First-principles data

| Crystal | Symmetry | Theory | Result |
|---|---|---|---|
| AgPbI<sub>3</sub> | Cmc2<sub>1</sub> | a learned potential, harmonic, on a structure that the potential relaxed and DFT didn't | lowest zone-center optical phonon frequency (MLIP, imaginary shown as negative) 17 1/cm; highest Γ-point phonon frequency without LO-TO splitting (machine-learning potential) 128 1/cm; lowest phonon frequency at cell-doubling wavevectors from a machine-learning potential (negative if imaginary) 4 1/cm; MLIP minimum phonon frequency ω<sub>min</sub> (negative if imaginary, otherwise 0) 0 1/cm; maximum phonon frequency (machine-learning potential) 133 1/cm; average vibrational frequency calculated with a machine-learned force field 69 1/cm |
| AgSn<sub>3</sub> | R-3c | a learned potential, harmonic, on a structure that the potential relaxed and DFT didn't | lowest zone-center optical phonon frequency (MLIP, imaginary shown as negative) -20 1/cm; highest Γ-point phonon frequency without LO-TO splitting (machine-learning potential) 125 1/cm; lowest phonon frequency at cell-doubling wavevectors from a machine-learning potential (negative if imaginary) -19 1/cm; MLIP minimum phonon frequency ω<sub>min</sub> (negative if imaginary, otherwise 0) -20 1/cm; maximum phonon frequency (machine-learning potential) 126 1/cm |